Computed values

Calculations on orthorhombic neodymium rhenium boride NdReB2 in Pnma, no. 62 with PBE yield a volume per atom of 13.5 Å3/atom.